{"formula": "Sn2GeS4", "sg": "P21/m", "xc": "r2SCAN+rVV10", "unit cell volume [Å³]": 344.7, "number of atoms in the cell": 14, "volume per atom [Å³]": 24.62}
{"formula": "wurtzite gallium antimonide", "xc": "PET-OMAD-S (machine-learned potential)", "unit cell volume (Z = 2) [Å³]": 114.0}
{"formula": "CaCd(SeO3)2", "sg": "R-3", "xc": "DFT (r2SCAN)", "unit cell volume (hexagonal axes) [Å³]": 426.9, "number of atoms in the cell": 30}
{"formula": "8H-ZnS", "sg": "P63mc", "xc": "DFT (PBE)", "unit cell volume (Z = 8) [Å³]": 323.8}
{"formula": "Ag3HgAl2", "sg": "P-6m2", "xc": "DFT (r2SCAN)", "unit-cell volume (6 atoms) [Å³]": 105.2}
{"formula": "Ag5SbS4", "sg": "Cmc21", "xc": "optB88-vdW", "unit-cell volume (40 atoms) [Å³]": 856.4}
{"formula": "FeGeSi30", "sg": "P1", "xc": "r2SCAN+rVV10", "volume of the unit cell [Å³]": 638.1, "number of formula units Z": 1}
{"formula": "wurtzite-stannite Cu2MgSiS4", "xc": "DFT (PBE)", "unit-cell volume [Å³]": 305.3, "number of atoms in the cell": 16}
{"formula": "TlYbZnCl7", "sg": "P-1", "xc": "DFT (r2SCAN)", "cell volume V (40 atoms) [Å³]": 1186}
{"formula": "SiBiSe3", "sg": "P-31m", "xc": "DFT (LDA)", "cell volume V [Å³]": 257.8, "number of formula units Z": 2}
{"formula": "AgCd2GaS4", "sg": "I-42m", "xc": "hybrid DFT (HSE06)", "volume of the unit cell (Z = 2) [Å³]": 378.1}
{"formula": "BiF5 (bismuth pentafluoride)", "sg": "P4/nbm", "xc": "r2SCAN+rVV10", "cell volume [Å³]": 130.3, "number of formula units Z": 2, "volume per atom [Å³]": 10.86}
{"formula": "Zn3TeN4", "sg": "I-42m", "xc": "DFT (LDA)", "unit cell volume [Å³]": 197.1, "number of atoms in the cell": 16}
{"formula": "stannite CFTS", "xc": "DFT (r2SCAN)", "cell volume [Å³]": 316.1, "number of formula units Z": 2, "volume per atom [Å³]": 19.76}
{"formula": "MgCdS2", "sg": "I-42d", "xc": "MACE-MPA-0 (machine-learned potential)", "cell volume V (16 atoms) [Å³]": 393.7}
{"formula": "MgCdZnS3", "sg": "R3m", "xc": "TPSS", "volume of the conventional unit cell (hexagonal axes, Z = 3) [Å³]": 413.1}
{"formula": "Eu2YbTaO6", "sg": "C2/m", "xc": "DFT (r2SCAN)", "unit cell volume [Å³]": 276.6, "number of formula units Z": 2, "volume per atom [Å³]": 13.83}
{"formula": "PtCo3", "sg": "Pm-3m", "xc": "DFT (LDA)", "unit cell volume [Å³]": 45.46, "number of formula units Z": 1}
{"formula": "HfSc3", "sg": "P-6m2", "xc": "RPBE", "unit-cell volume [Å³]": 99.08, "number of formula units Z": 1}
{"formula": "TmAu2", "sg": "I4/mmm", "xc": "vdW-DF2", "unit cell volume [Å³]": 136.4, "number of formula units Z": 2}
{"formula": "KSiP", "sg": "P63mc", "xc": "DFT (r2SCAN)", "cell volume (Z = 2) [Å³]": 143.4}
{"formula": "Co4Pt4Ni", "sg": "I4/mmm", "xc": "DFT (PBEsol)", "unit cell volume [Å³]": 228.4, "number of atoms in the cell": 18}
{"formula": "AgTe3", "sg": "Im-3m", "xc": "r2SCAN+rVV10", "unit cell volume (8 atoms) [Å³]": 224.2}
{"formula": "MoWB", "sg": "P4/mbm", "xc": "PET-OMat-S (machine-learned potential)", "unit cell volume [Å³]": 148.0, "number of atoms in the cell": 12}
{"formula": "Bi2Cu(SeO3)4", "sg": "P21/c", "xc": "r2SCAN+U", "unit cell volume [Å³]": 579.1, "number of formula units Z": 2}
{"formula": "cubic spinel Ge2SiN4", "xc": "AM05", "cell volume (Z = 8) [Å³]": 524.8, "volume per atom [Å³]": 9.371}
{"formula": "Ga3In2N4Sb", "sg": "Imm2", "xc": "hybrid DFT (HSE06)", "volume of the conventional unit cell [Å³]": 339.0, "number of formula units Z": 2}
{"formula": "HgTiO3 (mercury titanate)", "sg": "C2/m", "xc": "DFT (r2SCAN)", "cell volume (Z = 4) [Å³]": 276.8}
{"formula": "CaSiF6 (calcium fluorosilicate)", "sg": "Fm-3m", "xc": "r2SCAN+D4", "volume of the conventional unit cell (Z = 4) [Å³]": 483.9}
{"formula": "Cs2RbBeI5", "sg": "I4/mcm", "xc": "r2SCAN+rVV10", "volume of the conventional unit cell (Z = 4) [Å³]": 1562, "volume per atom [Å³]": 43.40}
{"formula": "bct Sn", "sg": "I4/mmm", "xc": "DFT (r2SCAN)", "unit cell volume (2 atoms) [Å³]": 54.46}
{"formula": "CdSc2Ag", "sg": "P4/mmm", "xc": "WC", "unit-cell volume (4 atoms) [Å³]": 80.04, "volume per atom [Å³]": 20.01}